Simulation summary

r²SCAN+rVV10 run on NaAgSn₂Br₆ (R3) finished: conventional cell volume (hexagonal axes, Z = 3) = 950.7 Å³, volume per atom = 31.69 Å³
GGA-PBEsol run on BaCa₂Bi₂ (Cmc2₁) finished: conventional cell volume (20 atoms) = 725.7 Å³, volume per atom = 36.29 Å³
MACE-MPA-0 (machine-learned potential) run on Li6FePb2 (P-62m) finished: conventional cell volume = 175.7 Å³, number of atoms in the cell = 9
HSE06 run on Al₄NP₂Sb (P4̄m2) finished: conventional cell volume = 152.0 Å³, number of formula units Z = 1
PET-OMat-S (machine-learned potential) run on Co4AlGa2Ge (Pmmm) finished: conventional cell volume = 95.86 Å³, number of atoms in the cell = 8, volume per atom = 11.98 Å³
PET-OMATPES (a learned potential that was trained on r²SCAN), at its own relaxed structure and not DFT's run on zincblende ZnSe (F4̄3m) finished: conventional cell volume = 181.9 Å³, number of atoms in the cell = 8
GGA-PBEsol run on Zr₆BSb₂ (P6̄2m) finished: conventional cell volume = 180.2 Å³, number of formula units Z = 1
r²SCAN run on Sc₂Zr₃Si₄ (P2₁/c) finished: conventional cell volume (18 atoms) = 341.3 Å³
GFN1-xTB (tight binding) run on 4H-Ge finished: conventional cell volume = 194.8 Å³, number of atoms in the cell = 8, volume per atom = 24.35 Å³
r²SCAN run on Cr₂Co (Fd3̄m) finished: conventional cell volume (Z = 8) = 267.2 Å³
GGA-PBEsol run on Ru2P (Fm-3m) finished: conventional cell volume = 165.4 Å³, number of formula units Z = 4
r²SCAN run on CuZr2O5 (Cc) finished: conventional cell volume (160 atoms) = 1803 Å³, volume per atom = 11.27 Å³
GAM run on Sc₂AlInN₄ (Pm) finished: conventional cell volume = 112.3 Å³, number of formula units Z = 1
HSE06 run on HgPbF₆ (R3̄) (remark: doubtful: it relaxed to a cell whose proportions differ from the given one's by over 8%) finished: conventional cell volume (hexagonal axes, 24 atoms) = 438.4 Å³
r²SCAN+rVV10 run on NaAsS₂ (P2₁/c) finished: conventional cell volume = 363.4 Å³, number of atoms in the cell = 16, volume per atom = 22.71 Å³
MACE-MPA-0 (machine-learned potential) run on GeSi7 (R3m) finished: conventional cell volume (hexagonal axes, 24 atoms) = 498.1 Å³